[r2SCAN+rVV10] Cs2BaIn4B4N4 in P-6m2, No. 187: magnetic moment per formula unit = 0.00 μB
[r²SCAN] CaPdHg5 in P4/mmm, No. 123: total magnetic moment = 0.00 μB/formula unit
[HSE06+D3(BJ)] VMo3Se7Te in P3m1 (remark: another spin order may be lower): net magnetic moment = 1.02 μB/formula unit
[r²SCAN] copper aluminum sulfide in P-4m2, No. 115: total spin moment = 0.00 μB/formula unit